Compound & Space group & Method & E_form [eV atom⁻¹] \\
\hline
Ga1 Ir3 Si1 Y1 & Imma, No. 74 & r2SCAN meta-GGA & -0.89 \\